[r²SCAN+U, harmonic] Cu3MgFe2O8 (R-3m, No. 166): minimum phonon frequency over cell-doubling q-points calculated with r2SCAN+U (negative values indicate imaginary modes) = -355 cm⁻¹, max. phonon frequency at q = 0 (r2SCAN+U, without NAC) = 661 cm⁻¹, largest imaginary phonon frequency (r2SCAN+U, reported as negative, 0 if none) = -355 cm⁻¹, minimum Γ-point optical phonon frequency using r2SCAN with a Hubbard U correction (imaginary modes negative) = -171 cm⁻¹, upper limit of the r²SCAN+U phonon spectrum = 661 cm⁻¹